Simulation summary

- Sc₂SnO (space group Pnma, orthorhombic): r2SCAN maximum ρλ over the transport axes 61.2 ×10⁻¹⁶ Ω m², spin polarization of the current -6 %
- Ru₃Al₂Si₃ (space group P1̄, triclinic): r2SCAN electron effective mass m_n* (density of states) 1.1 m₀, conduction band effective density of states N_c at 300 K 2.9e+19 per cm³, energy separation to the next conduction band 0.44 eV, hole effective mass m_h* 0.20 m₀, hole density-of-states effective mass 0.24 m₀, effective density of states at the valence band edge at 300 K 2.9e+18 per cm³
- V₄Co₅As₅ (space group I4̄, tetragonal): r2SCAN F_vib(50 K) 44 meV/atom, F_vib(100 K) 43 meV/atom, F_vib(200 K) 32 meV/atom, F_vib(298 K) 11 meV/atom, F_vib(600 K) -93 meV/atom, F_vib(1000 K) -290 meV/atom
- Na₃Tl₃PuI₈ (space group R3̄m, rhombohedral): r2SCAN+U calculated electronic band gap 0.51 eV